DFT results

Compound & Space group & Functional & Result \\
\hline
ordered Hf$_{0.25}$Ti$_{0.75}$N & Pmmm, #47 & PET-OMat-S (machine-learned potential) & unit cell volume 81.79 Å³; number of atoms in the cell 8; volume per atom 10.22 Å³ \\
ordered Cd$_{0.4}$Hg$_{0.6}$Te & I$\bar{4}$m2, #119 & DFT-PBEsol & unit cell volume (20 atoms) 689.2 Å³ \\
Ga3AlP4 & R3m & PET-OMat-S (machine-learned potential) & unit cell volume (hexagonal axes) 500.8 Å³; number of formula units Z 3 \\
NbRu$_5$ & P$\bar{6}$2m, #189 & LAK & unit cell volume 89.37 Å³; number of formula units Z 1 \\
chalcopyrite MgSiN$_2$ & - & DFT (LDA) & unit cell volume (16 atoms) 167.1 Å³ \\
L12 ZrRh$_3$ & - & r2SCAN+rVV10 & unit cell volume (Z = 1) 60.41 Å³ \\
Ca$_2$LaAl$_4$B$_{12}$ & P4/mmm, #123 & DFT-PBE & unit cell volume (19 atoms) 245.7 Å³ \\
In2GaPAs2 & P3m1 & DFT-PBE & unit cell volume (6 atoms) 160.0 Å³ \\